DFT results

r2SCAN+rVV10 with HSE06 band edges predicts that H_i in cubic ordered ZnTe0.75Se0.25 (#215) has an E(-1/+1) - E_VBM of 1.16 eV and an E_CBM - E(-1/+1) of 0.93 eV.
DFT (r2SCAN) gives rhombohedral AuGa2In (#160) an average Bader volume of Au of 24.6 Å³, an average Bader volume of In of 24.1 Å³ and an average Bader volume of Ga of 18.0 Å³.